Computed values

GaB2NAs2 (space group P3m1), at 1.5 GPa
functional: hybrid DFT (HSE06)
relative volume variation: -0.972 %